At the PET-OMat-S (machine-learned potential) level, triclinic CoAu4 (P-1, No. 2) shows a volume of the unit cell (5 atoms) of 83.96 Å³.